Computed values

When NiPdSi2 in P4mm is calculated with mTASK, the reflectance at 589 nm is 50.46 %, the refractive index at 589 nm is 3.449, the extinction coefficient at 589 nm is 2.838, the refractive index at 193 nm is 1.927 and the extinction coefficient at 193 nm is 2.167.

We ran r2SCAN+rVV10 on kermesite (Sb2OS2) in P-1, #2 and found that its net moment is 0.00 μB per atom.

We ran HSE06 on tetragonal BaCoRhGe2 in I-4m2, #119 and found that its density of states within about 0.2 eV of the Fermi level is 0.206 states/eV per atom.

We ran r2SCAN on hexagonal Sc4MgSnC2 in P-6m2, #187 and found that its unscreened plasma energy of free electrons is 3.12 eV, its least unscreened plasma energy over polarisations is 0.49 eV, its lowest plasmon is 12.97 eV, its plasmonic quality −ε1/ε2 at 633 nm is 0.10, its sunlight absorbed by an opaque piece is 47 % and its daylight through a 10 nm film is 38 %.

When orthorhombic RbInSe in Cmcm, #63 is calculated with r2SCAN, the lowest optical phonon at the zone centre (negative if imaginary) is 43.67 cm⁻¹.

When electrons in La2ZnO4 in C2/m is calculated with r2SCAN + spin-orbit coupling, the highest power factor over relaxation time (300 K) is 3.1 ×10¹⁰ W/(m K² s), the highest power factor over relaxation time (600 K) is 8.3 ×10¹⁰ W/(m K² s) and the highest power factor over relaxation time (900 K) is 14 ×10¹⁰ W/(m K² s).

We ran HSE06 on orthorhombic Ca2SiS4 in Ama2, #40 and found that its calculated band gap is 4.19 eV.

When tetragonal BaPd2P2 in I4/mmm, #139 is calculated with MACE-MPA-0 (machine-learned potential), the elastic constant C44 is 25.56 GPa, the Poisson's ratio (Hill average) is 0.320, the longitudinal speed of sound in a polycrystal is 3.891 km/s, the transverse speed of sound in a polycrystal is 2.002 km/s and the elastic Debye temperature is 240.2 K.

We ran r2SCAN on rhombohedral La3Rh7Ir2 in R-3m, #166 and found that its energy of formation is -0.52 eV per atom.

When monoclinic Cr3Mo2O12 in Cm, #8 (start: r²SCAN+U) is calculated with spin-polarised G₀W₀@r2SCAN+U (with r2SCAN+U's spin-orbit coupling added), the margin from the conduction edge up to the lowest empty d level by G0W0 from r2SCAN+U with spin-orbit coupling is 0.00 eV.

We ran r2SCAN on tetragonal CaIr2GaGe in P4/nmm, #129 and found that its permittivity at 633 nm (ε1) is 0.03 and its permittivity at 633 nm (ε2) is 20.

When C34H32CoN6O6 in P-1 is calculated with r2SCAN+rVV10, the hole mass (at 6° from [011]) is 22 m_e.